First-principles data

Calculations on Cu5 Pd1 Si2 [Immm] with DFT (r2SCAN) yield a Pd 4d orbital occupancy per atom of 9.3, an occupied Pd 4d band center relative to the Fermi level of -3.62 eV, a Cu 3d orbital occupancy per atom of 9.7, an occupied Cu 3d band center relative to the Fermi level of -3.54 eV, a Si 3p orbital occupancy per atom of 3.2 and an occupied Si 3p band center relative to the Fermi level of -4.79 eV.

Calculations on As4 Ba1 Mg5 [P3̄m1] with DFT (r2SCAN) yield a Ba 5p orbital occupancy per atom of 6.0, a Ba 5p-band center vs. VBM (occupied states) of -13.21 eV, an As 4s orbital occupancy per atom of 1.8, an As 4s-band center vs. VBM (occupied states) of -10.08 eV, an As 4p orbital occupancy per atom of 5.0 and an As 4p-band center vs. VBM (occupied states) of -1.96 eV.